DFT results

| Formula | Symmetry | Method | Remark | Result |
|---|---|---|---|---|
| Lu$_2$Ir$_3$Al | P6$_3$/mmc, No. 194 | r2SCAN | - | net moment 0.00 μB per formula unit |
| TaNbO$_4$ | C2/c, No. 15 | HSE06 | - | net moment 0.00 μB/formula unit |
| MnFeCo4Sn2 | P4/mmm | r2SCAN | - | net magnetic moment 11.01 μB per formula unit |
| Co$_5$Al | Amm2, No. 38 | HSE06 | doubtful: it relaxed to a cell whose proportions differ from the given one's by over 8%; another spin order may be lower | magnetic moment per formula unit 9.58 μB |
| CaAg$_6$Al$_2$ | P4/mmm, No. 123 | r2SCAN | - | net moment per formula unit 0.00 μB |
| Zn$_2$InAsN$_4$ | Pmn2$_1$, No. 31 | r2SCAN | - | net moment 0.00 μB per formula unit |
| K$_3$VO$_4$·3H$_2$O | R3, No. 146 | r2SCAN | - | magnetic moment per formula unit 0.00 μB |
| CaBiO2Br | P21/m | r2SCAN | - | total magnetic moment per formula unit 0.00 μB |